Computed values

TaNb3C4 [No. 166] / PET-OMat-S (machine-learned potential) / volume of the conventional unit cell (hexagonal axes, 24 atoms): 273.1 Å³
epsilon-Bi2O3 [Pccn] / CHGNet 0.3.0 (machine-learned potential) (remark: doubtful: it relaxed to a cell whose proportions differ from the given one's by over 8%) / cell volume V (Z = 4): 346.3 Å³ / volume per atom: 17.32 Å³
HgCsBr3 [No. 221] / PBEsol / cell volume V: 171.0 Å³ / number of formula units Z: 1
hafnium disilicide [No. 70] / r²SCAN / unit cell volume (24 atoms): 383.8 Å³ / volume per atom: 15.99 Å³
MgS2 [No. 58] / PBEsol / unit-cell volume (6 atoms): 114.5 Å³
Mg2V2O7 [P-1] / r²SCAN / volume of the conventional unit cell (22 atoms): 265.3 Å³
CdAg2SiS3Te [No. 8] / PBEsol / volume of the unit cell (16 atoms): 373.9 Å³
ReMo2NbTe8 [No. 25] / rev-vdW-DF2 / unit cell volume: 307.0 Å³ / number of atoms in the cell: 12
zirconium disulfide [No. 59] / r²SCAN / conventional cell volume: 112.3 Å³ / number of formula units Z: 2
CsH2N [P21/m] / AM05 / volume of the unit cell (8 atoms): 152.2 Å³
Au3RbS2 [No. 164] / r2SCAN+rVV10 / cell volume V (Z = 1): 158.3 Å³
GaFe5 [No. 12] / PBEsol / unit cell volume: 136.1 Å³ / number of atoms in the cell: 12
Ga2Zn2Ca [No. 129] / PET-OMAD-S (machine-learned potential) / unit-cell volume (10 atoms): 183.5 Å³
HgBeS2 [No. 26] / PBEsol / conventional cell volume (Z = 2): 151.4 Å³ / volume per atom: 18.92 Å³
hcp iron [No. 194] / EAM (force field) / volume of the conventional unit cell: 23.89 Å³ / number of atoms in the cell: 2
Al2STe2 [Imm2] / r²SCAN / unit cell volume (10 atoms): 296.5 Å³ / volume per atom: 29.65 Å³
TiMnTe2 [No. 7] / r2SCAN+rVV10 / unit cell volume (8 atoms): 211.7 Å³
TaRhCo4 [F-43m] / PET-OMat-S (machine-learned potential) / unit cell volume (24 atoms): 297.2 Å³
A15 PbV3 / mBEEF / unit cell volume: 123.6 Å³ / number of formula units Z: 2
RuCa4N4 [No. 2] / r2SCAN+rVV10 / unit-cell volume: 270.4 Å³ / number of atoms in the cell: 18
MgGePAs [No. 24] / LDA / cell volume (Z = 4): 363.4 Å³
AlBNP [No. 26] / PET-OMat-S (machine-learned potential) / conventional cell volume: 93.58 Å³ / number of formula units Z: 2
zinc-blende GaAs [F-43m] / PBEsol / unit cell volume (Z = 4): 181.4 Å³
diamond-cubic germanium / PBEsol / cell volume (8 atoms): 184.0 Å³ / volume per atom: 23.00 Å³
Sn4P3S [Pm-3m] / r²SCAN / conventional cell volume (Z = 1): 177.0 Å³
MgSnAsP [I212121] / r²SCAN / unit-cell volume (Z = 4): 420.5 Å³ / volume per atom: 26.28 Å³
GaBP2 [No. 115] / PET-OMAD-S (machine-learned potential) / volume of the conventional unit cell (8 atoms): 123.4 Å³
Nb3C2P [No. 194] / HSE12s / cell volume V (12 atoms): 149.3 Å³
GaAl2Zn6V3 [No. 12] / LDA / unit cell volume: 315.1 Å³ / number of atoms in the cell: 24 / volume per atom: 13.13 Å³
ZnCo3 [No. 166] / r²SCAN / unit-cell volume (hexagonal axes): 136.9 Å³ / number of formula units Z: 3 / volume per atom: 11.41 Å³
PdLi6Br6Cl2 [No. 225] / r²SCAN / volume of the unit cell: 1253 Å³ / number of atoms in the cell: 60
C6H4AgNO2 [No. 14] / r2SCAN+rVV10 / volume of the conventional unit cell (56 atoms): 549.9 Å³